- Nb2Sn5 in P-1, triclinic: r2SCAN+rVV10 unit-cell volume 479.9 Å³, number of formula units Z 3, volume per atom 22.85 Å³
- SrMnPt2(CN)4 in C2/m, monoclinic: DFT-r2SCAN unit-cell volume 395.8 Å³, number of atoms in the cell 24
- YbScRh2Te2 in P-4m2: DFT-r2SCAN unit-cell volume (Z = 1) 129.3 Å³, volume per atom 21.56 Å³
- Co2Cu5Al in Pmm2, orthorhombic: MACE-MPA-0 (machine-learned potential) unit-cell volume (8 atoms) 94.30 Å³